DFT results

Calculations on tetragonal MoNi2Ru2 in No. 107 with SevenNet-0 (machine-learned potential) yield a cell volume (10 atoms) of 130.8 Å³.

Calculations on monoclinic Cd3Pb9S2Se4Te6 in No. 12 with PET-OMAD-S (machine-learned potential) yield a cell volume of 1380 Å³, a number of atoms in the cell of 48 and a volume per atom of 28.74 Å³.

Calculations on rhombohedral C6MgN6O6Sr2 in No. 148 with HSE06 hybrid DFT yield a volume of the unit cell (hexagonal axes, Z = 3) of 676.6 Å³.

Calculations on rhombohedral AgInO3 in No. 160 with CHGNet 0.3.0 (machine-learned potential) yield a unit cell volume (hexagonal axes) of 201.6 Å³, a number of formula units Z of 3 and a volume per atom of 13.44 Å³.

Calculations on monoclinic AlCl6In in No. 5 with r2SCAN+D3(BJ) yield a unit-cell volume (16 atoms) of 391.3 Å³.

Calculations on triclinic Cd6S6Se3TeZn4 in No. 1 with Stillinger-Weber (force field) yield a volume of the unit cell of 487.6 Å³ and a number of atoms in the cell of 20.

With DFT (PBEsol), we obtain for InAl2Ga3N6 in P1 a unit cell volume of 140.0 Å³ and a number of atoms in the cell of 12.

Calculations on ScAlN2 in P3m1 with DFT (PBE) yield a cell volume of 150.5 Å³ and a number of formula units Z of 3.